Simulation summary

Task: estimate the DFT-r2SCAN result for RhZr5 (P4/mmm, tetragonal).
Answer: zz component of the Rh electric-field-gradient tensor in its principal axis system -2.79 ×10²¹ V/m² and electric field gradient asymmetry η at the rhodium nucleus 0.00